Calculated properties

Q: What does HSE06+D3 give for tellurite (tellurium dioxide)?
A: The magnetic moment is 0.00 μB per formula unit.

Task: estimate the r2SCAN meta-GGA result for PtSe2 (platinum diselenide) in #164.
Answer: magnetic moment per formula unit 0.00 μB

Q: What does r²SCAN+rVV10 give for litharge (lead monoxide)?
A: The total magnetic moment is 0.00 μB per formula unit.

Task: estimate the r2SCAN meta-GGA result for Hf6Rh7Al16 in #225.
Answer: magnetic moment 0.00 μB/formula unit

Task: estimate the DFT (PBE) result for Ni7Ga in Fm-3m.
Answer: total magnetic moment per formula unit 3.22 μB

Task: estimate the r²SCAN+D4 result for Hf3As2Se9 in #157.
Answer: magnetic moment per formula unit 0.00 μB

Q: What does DFT (PBEsol) give for CrNiF6 in #148?
A: The total spin moment is 0.00 μB/formula unit.

Q: What does r²SCANh give for Al4Si33C36 in #1?
A: The magnetic moment is 0.00 μB/formula unit.

Q: What does r²SCAN+rVV10 give for CsCeSeS in #187?
A: The magnetic moment is 1.0 μB per formula unit.

Q: What does DFT (PBEsol) give for U3ReO12 in #229 (remark: another spin order may be lower)?
A: The total magnetic moment is 0.8 μB/formula unit.

Q: What does HSEsol give for Li3CaMgPN4 in #11?
A: The magnetic moment is 0.00 μB per formula unit.

Q: What does r²SCAN+U give for ErNi2ScO5 in #2 (remark: 4f moments left out)?
A: The magnetic moment per formula unit is 0.00 μB.